First-principles data

At the DFT (r2SCAN) level, Y3Ni2Zn9 in Immm, no. 71 shows a total magnetic moment per formula unit of 0.00 μB. At the DFT (r2SCAN) level, YbNiGe in Pnma, no. 62 shows a total magnetic moment per formula unit of 0.00 μB. At the HSEsol level, CuAu-ordered Ga2SbAs in P-4m2, no. 115 shows a total magnetic moment per formula unit of 0.00 μB. At the DFT (r2SCAN) level, Mn2NiTeO6 in P21/c shows a total magnetic moment per formula unit of 0.00 μB. At the DFT (r2SCAN) level, LaTiTeO6 in P-31c shows a total magnetic moment per formula unit of 0.00 μB. According to r2SCAN+U, MnFe3Sn2(PO4)6 in R3, no. 146 has a total magnetic moment per formula unit of 1.00 μB. According to DFT (r2SCAN), NaLiBe2F6 in Pbca, no. 61 has a total magnetic moment per formula unit of 0.00 μB. According to SCAN, PtPdNi2 in I4/mmm has a total magnetic moment per formula unit of 2.59 μB. According to DFT (r2SCAN), Li4Bi3SbSe8 in R-3m has a total magnetic moment per formula unit of 0.00 μB. According to r2SCAN+rVV10, Cs8AuTl3In5Ga3 in P63, no. 173 has a total magnetic moment per formula unit of 0.00 μB. According to PBEsol+SOC, Ni4Au in C2/m (remark: another spin order may be lower) has a total magnetic moment per formula unit of 2.42 μB. According to mTASK, MnAlF5 in Immm, no. 71 (remark: other calculations of this phase find no net moment) has a total magnetic moment per formula unit of 5.00 μB.